Computed values

Task: estimate the DFT (r2SCAN) result for orthorhombic BiO4P [Cmcm, No. 63].
Answer: lowest optical phonon at the zone centre (negative if imaginary) -39.76 cm⁻¹, mean electronic relative permittivity 3.932 and long-wavelength refractive index (mean over directions) 1.983